Simulation summary

Crystal	Symmetry	Method	Distance to the next valence band of its spin [eV]
Br3 Fe1	R-3, rhombohedral	r2SCAN+U+rVV10	0.00